Simulation summary

We ran r2SCAN+rVV10 with HSE06 band edges on an orthorhombic LaRh(010) contact on orthorhombic Sr2Ge(001) (remark: this method failed a lab check: a barrier's change between two metals on one substrate) and found that its electron barrier height is 0.47 eV and its hole barrier height is 0.31 eV.

We ran r2SCAN+rVV10 with HSE06 band edges on a tetragonal TaTe4(100) contact on cubic C(111) (remark: this method failed a lab check: a barrier's change between two metals on one substrate) and found that its electron barrier height is 3.56 eV and its hole barrier height is 1.74 eV.

When the interface between NbCrN and AlSb(001) is calculated with r2SCAN with HSE06 band edges (remark: this method failed its lab check), the electron barrier height is 1.20 eV and the hole barrier height is 0.37 eV.

When Er in place of Ni at the interface of NiSi(010) on Si(001) (1.69×10¹⁴ per cm²) is calculated with r²SCAN (remark: another sort of site lies lower; a lone dopant may differ; an idealized interface; this method failed its lab check), the electron Schottky barrier height is 0.34 eV and the Schottky barrier height for holes is 0.44 eV.

When a fcc Al(110) contact on β-BaCu4S3(011) is calculated with r2SCAN+rVV10 with HSE06 band edges (remark: this method failed a lab check: a barrier's change between two metals on one substrate), the electron barrier height is 0.0516 eV and the hole barrier height is 0.815 eV.

We ran r2SCAN with HSE06 band edges on the interface between Sr5Si3 and β-Ga2O3(100) (remark: this method failed its lab check) and found that its electron barrier height is 0.12 eV and its hole barrier height is 4.07 eV.

When a fcc Al(100) contact on tetragonal TlInTe2(211), lattice match 4 is calculated with r2SCAN+rVV10 with HSE06 band edges (remark: this method failed a lab check: a barrier's change between two metals on one substrate), the electron barrier height is 0.309 eV and the hole barrier height is 0.603 eV.

We ran r2SCAN+rVV10 with HSE06 band edges on a bcc Nb(100) contact on HfO2(010) [Pbca] (remark: this method failed a lab check: a barrier's change between two metals on one substrate) and found that its electron barrier height is 1.20 eV and its hole barrier height is 4.81 eV.

When the interface between YZn3 and 4H-SiC(000-1) is calculated with r2SCAN with HSE06 band edges (remark: this method failed its lab check), the electron barrier height is 2.04 eV and the hole barrier height is 1.09 eV.

When the interface between Pt3Sn and AlGaAs2(110) is calculated with r2SCAN with HSE06 band edges (remark: this method failed its lab check), the electron barrier height is 0.74 eV and the hole barrier height is 1.00 eV.

We ran r2SCAN with HSE06 band edges on TaPd2 on BeTe(001) (remark: this method failed its lab check) and found that its electron barrier height is 1.89 eV and its hole barrier height is 0.52 eV.

When the Pt(111)/Ta2O5(100) interface is calculated with r2SCAN+rVV10 with HSE06 band edges, the electron barrier height is 1.30 eV. In experiments on Pt on Ta2O5, the Schottky barrier for electrons is 0.7 eV (film, in Pt/Ta2O5/HfO2-x/Ti memristor stack).

When I4/mmm SrGa4(101) on P63/mmc MoS2(0001) is calculated with r2SCAN+rVV10 with HSE06 band edges (remark: this method failed a lab check: a barrier's change between two metals on one substrate), the electron barrier height is 0.363 eV and the hole barrier height is 1.08 eV.

We ran HSE06 on F_O substitutional defect at the interface between Pt(110) and β-Ga2O3(100) (incorporated dose: 1.89x10^14 at/cm2) (remark: a lone dopant may differ; an idealized interface; the same calculation in r2SCAN failed its lab check on Si and Ge) and found that its electron Schottky barrier height is 0.74 eV and its Schottky barrier height for holes is 3.45 eV.

When HfC on AlP(110) is calculated with r2SCAN with HSE06 band edges (remark: this method failed a lab check: a barrier's change between two contacts on one III–V crystal; this method failed a lab check: a barrier's change between two nitrides or other such compounds on Si or Ge), the electron barrier height is 0.51 eV and the hole barrier height is 1.75 eV.

When the interface between Zr2Pd and GaN(0001) is calculated with r2SCAN with HSE06 band edges (remark: this method failed its lab check), the electron barrier height is 1.24 eV and the hole barrier height is 1.91 eV.

We ran r2SCAN+rVV10 with HSE06 band edges on a fcc Cu(111) contact on rhombohedral Ba3As2O8(0001) (remark: this method failed a lab check: a barrier's change between two metals on one substrate) and found that its electron barrier height is 3.51 eV and its hole barrier height is 2.76 eV.

We ran r2SCAN+rVV10 with HSE06 band edges on a Heusler Co2FeSi(100) contact on orthorhombic SiS2(010) (remark: this method failed a lab check: a barrier's change between two metals on one substrate) and found that its electron barrier height is 2.52 eV and its hole barrier height is 1.35 eV.

When a tetragonal CoPt(001) contact on triclinic HfZrO4(001) [baddeleyite (001)] is calculated with r2SCAN+rVV10 with HSE06 band edges (remark: this method failed a lab check: a barrier's change between two metals on one substrate), the electron barrier height is 1.32 eV and the hole barrier height is 4.05 eV.

We ran r2SCAN+rVV10 with HSE06 band edges on the Au(111)/Nb2O5(100) interface and found that its electron barrier height is 0.458 eV.

We ran r2SCAN+rVV10 with HSE06 band edges on Fm-3m LaMg3(111) on P63/mmc BN(0001) (remark: this method failed a lab check: a barrier's change between two metals on one substrate) and found that its electron barrier height is 0.813 eV and its hole barrier height is 4.70 eV.

When a hexagonal Sc5Si3(0001) contact on rhombohedral Al2O3(0001) is calculated with r2SCAN+rVV10 with HSE06 band edges (remark: this method failed a lab check: a barrier's change between two metals on one substrate), the electron barrier height is 3.22 eV and the hole barrier height is 4.97 eV.

When a cubic NiAl(110) contact on cubic CdS(110) is calculated with r2SCAN+rVV10 with HSE06 band edges (remark: this method failed a lab check: a barrier's change between two metals on one substrate), the electron barrier height is -0.20 eV and the hole barrier height is 2.31 eV.

We ran r2SCAN+rVV10 with HSE06 band edges on an α-Ti3SiC2(0001) contact on 6H SiC(0001)B (remark: this method failed a lab check: a barrier's change between two metals on one substrate) and found that its electron barrier height is 0.518 eV and its hole barrier height is 2.40 eV.

We ran r2SCAN+rVV10 with HSE06 band edges on a tetragonal Nb4O5(201) contact on hexagonal WSe2(0001) (remark: this method failed a lab check: a barrier's change between two metals on one substrate) and found that its electron barrier height is 0.27 eV and its hole barrier height is 1.15 eV.

We ran r2SCAN+rVV10 with HSE06 band edges on Nb(110)/single-layer SnSe2 (remark: the sheet didn't stay whole; this method failed a lab check: a barrier's change between two contacts, against spectra) and found that its electron barrier height is 0.634 eV and its hole barrier height is 0.801 eV.

We ran r2SCAN+rVV10 with HSE06 band edges on Pnma SrRuO3(010) on I41/amd TiO2(112) (remark: this method failed a lab check: a barrier's change between two metals on one substrate) and found that its electron barrier height is 0.29 eV and its hole barrier height is 3.30 eV.

We ran r2SCAN with hybrid band edges on a-HfO1.22N0.52 on top of single-layer MoS2 (remark: a learned potential made the glass; this method failed its lab check) and found that its CBO (HfO1.22N0.52 relative to MoS2) is 1.967 eV and its VBO (barrier for holes) is 0.253 eV.

We ran r2SCAN+rVV10 with HSE06 band edges on monolayer WSi2N4 on VN(100) (remark: this method failed a lab check: a barrier's change between two contacts, against spectra) and found that its electron barrier height is 0.685 eV and its hole barrier height is 2.01 eV.

When the interface between ScSb and GaN(0001) is calculated with r2SCAN with HSE06 band edges (remark: this method failed its lab check), the electron barrier height is 0.86 eV and the hole barrier height is 2.29 eV.

We ran r2SCAN+rVV10 with HSE06 band edges on a hexagonal Ti5Si3(10-10) contact on cubic ScNiSb(110) (remark: this method failed a lab check: a barrier's change between two metals on one substrate) and found that its electron barrier height is 0.32 eV and its hole barrier height is 0.04 eV.

When the interface between HfSi and Si(111), with As segregation is calculated with r2SCAN with HSE06 band edges (remark: this method failed its lab check), the electron barrier height is 0.11 eV and the hole barrier height is 1.01 eV.